DFT results

Task: estimate the r2SCAN+U result for NaMn2O4 (P21).
Answer: cell volume V 139.4 Å³ and number of atoms in the cell 14

Task: estimate the PET-OMat-S (machine-learned potential) result for MnSiGe (Fmm2).
Answer: unit-cell volume 155.2 Å³ and number of atoms in the cell 12

Q: What does r²SCAN give for Nb3Mo3SnSi (R3)?
A: The volume of the unit cell (hexagonal axes) is 396.2 Å³ and the number of formula units Z is 3.

Task: estimate the PET-OMAD-S (machine-learned potential) result for Zr8CN2 (C2/m).
Answer: cell volume 382.1 Å³ and number of atoms in the cell 22

Q: What does CHGNet 0.3.0 (machine-learned potential) give for Ti4C3N (R-3m)?
A: The cell volume (hexagonal axes) is 240.9 Å³ and the number of atoms in the cell is 24.

Q: What does r²SCAN give for MnCo3Ga4 (P4/mmm)?
A: The unit-cell volume (Z = 1) is 97.52 Å³.

Q: What does Stillinger-Weber (force field) give for Cd3Hg2Se2Te3 (R3m)?
A: The cell volume V (hexagonal axes) is 938.5 Å³, the number of atoms in the cell is 30 and the volume per atom is 31.28 Å³.

Q: What does MACE-MPA-0 (machine-learned potential) give for Ta4Pb4SeS7 (Cm)?
A: The unit-cell volume is 725.8 Å³, the number of formula units Z is 2 and the volume per atom is 22.68 Å³.

Q: What does HSE06 give for Sr2TiZrO6 (C2/m)?
A: The unit cell volume is 256.1 Å³, the number of atoms in the cell is 20 and the volume per atom is 12.81 Å³.

Task: estimate the PET-OMat-S (machine-learned potential) result for CdHgSSe (P3m1).
Answer: volume of the conventional unit cell 113.8 Å³, number of atoms in the cell 4 and volume per atom 28.46 Å³

Task: estimate the r²SCAN result for La2YThN4 (P2/m).
Answer: conventional cell volume (8 atoms) 138.0 Å³

Q: What does PBEsol give for Cu6Sn (R-3m)?
A: The unit cell volume (hexagonal axes, 21 atoms) is 270.9 Å³.

Task: estimate the r²SCAN result for rock salt YbO.
Answer: volume of the unit cell (8 atoms) 108.6 Å³

Task: estimate the r²SCAN result for Li4Ca18Ni5Pd9N9 (Pmmm).
Answer: unit-cell volume 800.1 Å³ and number of atoms in the cell 45

Q: What does r²SCAN give for KPd2Cu3 (P6/mmm)?
A: The unit cell volume is 100.3 Å³ and the number of atoms in the cell is 6.

Task: estimate the r2SCAN+rVV10 result for Zn2AlTe4 (P-42m).
Answer: unit cell volume 207.6 Å³ and number of formula units Z 1